Computed values

formula	space group	theory	shear modulus [GPa]	Young's modulus [GPa]
trigonal SmBiAl$_2$Mo$_2$O$_{12}$	#147	r2SCAN+U	72	188